DFT results

r2SCAN run on cubic Al4ZrY in F-43m, cubic finished: ε_2^inter(3 eV) = 17, ε_2^inter(5 eV) = 10
r2SCAN+rVV10 run on rhombohedral RhY2Te in R3m, rhombohedral finished: ε_2^inter(3 eV) = 9.9, ε_2^inter(5 eV) = 8.0
r2SCAN run on BaPd3Te2 in C2/m finished: ε_2^inter(0.5 eV) = 49, ε_2^inter(0.75 eV) = 22, ε_2^inter(1 eV) = 12, ε_2^inter(1.25 eV) = 6.6, ε_2^inter(1.5 eV) = 3.9, ε_2^inter(2 eV) = 5.5
r2SCAN run on cubic Ga2Pd6Sr3 in Im-3m, cubic finished: ε_2^inter(3 eV) = 9.3, ε_2^inter(5 eV) = 3.6
r2SCAN run on tetragonal Au2Pd9Sb in P4/mmm, tetragonal finished: ε_2^inter(3 eV) = 11, ε_2^inter(5 eV) = 5.3
r2SCAN run on monoclinic AuAg2Pd3 in P2_1/m, monoclinic finished: ε_2^inter(0.5 eV) = 44, ε_2^inter(0.75 eV) = 29, ε_2^inter(1 eV) = 26, ε_2^inter(1.25 eV) = 24, ε_2^inter(1.5 eV) = 21, ε_2^inter(2 eV) = 15
r2SCAN run on TaNbCrMn in F-43m finished: ε_2^inter(0.5 eV) = 52, ε_2^inter(0.75 eV) = 24, ε_2^inter(1 eV) = 21, ε_2^inter(1.25 eV) = 19, ε_2^inter(1.5 eV) = 23, ε_2^inter(2 eV) = 30
r2SCAN run on tetragonal Ga4AuAg3Ba2 in P-4m2, tetragonal finished: ε_2^inter(0.5 eV) = 81, ε_2^inter(0.75 eV) = 42, ε_2^inter(1 eV) = 33, ε_2^inter(1.25 eV) = 31, ε_2^inter(1.5 eV) = 27, ε_2^inter(2 eV) = 13
r2SCAN run on hexagonal Ti6BAs2 in P-62m, hexagonal finished: ε_2^inter(0.5 eV) = 42, ε_2^inter(0.75 eV) = 43, ε_2^inter(1 eV) = 43, ε_2^inter(1.25 eV) = 36, ε_2^inter(1.5 eV) = 30, ε_2^inter(2 eV) = 23
r2SCAN run on tetragonal Ga3In4Sr in P4/mmm, tetragonal finished: ε_2^inter(0.5 eV) = 107, ε_2^inter(0.75 eV) = 57, ε_2^inter(1 eV) = 32, ε_2^inter(1.25 eV) = 25, ε_2^inter(1.5 eV) = 22, ε_2^inter(2 eV) = 28
r2SCAN run on tetragonal Cd2Au4Ca in I4/mmm, tetragonal finished: ε_2^inter(3 eV) = 6.1, ε_2^inter(5 eV) = 4.4
r2SCAN run on orthorhombic Ni2BaAs4 in Fddd, orthorhombic finished: ε_2^inter(3 eV) = 11, ε_2^inter(5 eV) = 8.1
r2SCAN run on orthorhombic CuCa in Pnma, orthorhombic finished: ε_2^inter(0.5 eV) = 62, ε_2^inter(0.75 eV) = 56, ε_2^inter(1 eV) = 29, ε_2^inter(1.25 eV) = 19, ε_2^inter(1.5 eV) = 16, ε_2^inter(2 eV) = 9.8
r2SCAN run on orthorhombic GaCu2S3 in Imm2, orthorhombic finished: ε_2^inter(0.5 eV) = 23, ε_2^inter(0.75 eV) = 8.8, ε_2^inter(1 eV) = 2.9, ε_2^inter(1.25 eV) = 1.0, ε_2^inter(1.5 eV) = 0.72, ε_2^inter(2 eV) = 0.46
r2SCAN run on tetragonal Ga4Ir3La in P4/mmm, tetragonal finished: ε_2^inter(0.5 eV) = 75, ε_2^inter(0.75 eV) = 41, ε_2^inter(1 eV) = 30, ε_2^inter(1.25 eV) = 20, ε_2^inter(1.5 eV) = 16, ε_2^inter(2 eV) = 20
r2SCAN run on orthorhombic Nb5Sc in Cmmm, orthorhombic finished: ε_2^inter(3 eV) = 16, ε_2^inter(5 eV) = 15
r2SCAN run on trigonal AgCu2SrSb2 in P-3m1, trigonal finished: ε_2^inter(3 eV) = 14, ε_2^inter(5 eV) = 7.5
r2SCAN run on orthorhombic Zn10Pd2La in Fmmm, orthorhombic finished: ε_2^inter(3 eV) = 8.8, ε_2^inter(5 eV) = 6.3
r2SCAN run on rhombohedral IrRh3Y2 in R-3m, rhombohedral finished: ε_2^inter(0.5 eV) = 83, ε_2^inter(0.75 eV) = 71, ε_2^inter(1 eV) = 58, ε_2^inter(1.25 eV) = 52, ε_2^inter(1.5 eV) = 48, ε_2^inter(2 eV) = 29
r2SCAN run on monoclinic Sn4IrNi2 in C2/m, monoclinic finished: ε_2^inter(3 eV) = 16, ε_2^inter(5 eV) = 10
r2SCAN run on tetragonal AuYSr in P4/nmm, tetragonal finished: ε_2^inter(0.5 eV) = 34, ε_2^inter(0.75 eV) = 20, ε_2^inter(1 eV) = 15, ε_2^inter(1.25 eV) = 15, ε_2^inter(1.5 eV) = 17, ε_2^inter(2 eV) = 14
r2SCAN run on tetragonal CdYb2Ge2 in P4/mbm, tetragonal finished: ε_2^inter(3 eV) = 17, ε_2^inter(5 eV) = 7.6
r2SCAN run on Mg2Ag5Zn5 in C2/m finished: ε_2^inter(3 eV) = 9.0, ε_2^inter(5 eV) = 2.5
r2SCAN run on VIrGe in P-6m2 finished: ε_2^inter(0.5 eV) = 25, ε_2^inter(0.75 eV) = 23, ε_2^inter(1 eV) = 32, ε_2^inter(1.25 eV) = 32, ε_2^inter(1.5 eV) = 22, ε_2^inter(2 eV) = 23
r2SCAN run on Nb6InAl in Pm-3 finished: ε_2^inter(3 eV) = 20, ε_2^inter(5 eV) = 10
r2SCAN run on Ir3Te2Se4 in C2/m finished: ε_2^inter(3 eV) = 19, ε_2^inter(5 eV) = 8.9
r2SCAN run on D022 Al3Ta in I4/mmm, tetragonal finished: ε_2^inter(3 eV) = 34, ε_2^inter(5 eV) = 13
r2SCAN run on tetragonal InIr8 in I4/mmm, tetragonal finished: ε_2^inter(3 eV) = 21, ε_2^inter(5 eV) = 7.1
r2SCAN run on SrYPt2Zn2 in P-3m1 finished: ε_2^inter(3 eV) = 9.4, ε_2^inter(5 eV) = 3.9
r2SCAN run on Ca2PdPt3Sn4 in P-4m2 finished: ε_2^inter(3 eV) = 5.3, ε_2^inter(5 eV) = 6.9
r2SCAN run on orthorhombic AlRhTm in Pnma, orthorhombic finished: ε_2^inter(3 eV) = 15, ε_2^inter(5 eV) = 6.7
r2SCAN run on monoclinic In8Mg2Ca in C2/m, monoclinic finished: ε_2^inter(3 eV) = 6.9, ε_2^inter(5 eV) = 1.7